First-principles data

Compound, Symmetry, Functional, Remark, Result
RuCuAl6, "Fm-3m, cubic", PET-OMAD-S (machine-learned potential), -, ΔH_f -0.21 eV/atom
Zn2VN3, "Cmc21, orthorhombic", r²SCAN, without LO-TO splitting, highest Γ-point phonon frequency 835 cm⁻¹